LiCaGaN2 (space group P2_1/c) by r²SCAN → elastic constant (C11) 235 GPa, elastic constant (C12) 64.9 GPa, elastic constant (C13) 58.2 GPa, elastic constant (C22) 214 GPa, elastic constant (C23) 53.0 GPa, elastic constant (C33) 236 GPa